Computed values

W2MoTc (Fm-3m) by PBEsol => unit cell volume 243.0 Å³, number of formula units Z 4
GePb2C2Sn (P3m1) by r2SCAN => unit cell volume 131.8 Å³, number of atoms in the cell 6
Ir2Ni6GeSi3 (Pm) by r2SCAN => unit cell volume 141.3 Å³, number of formula units Z 1
AuSnBi (R-3m) by r2SCAN+D3(BJ) => unit cell volume (hexagonal axes, 18 atoms) 482.7 Å³